DFT results

Formula  Symmetry  Functional  Longitudinal elastic constant supplied to AMSET [GPa]
ZnBeGe2N4  I-4  strained cells' stresses (r2SCAN)  362
orthorhombic BiO$_3$Rh  #62  strained cells' stresses (r2SCAN)  284
triclinic Cu$_2$O$_{16}$Sb$_4$Zn$_3$  #1  strained cells' stresses (r2SCAN+U)  111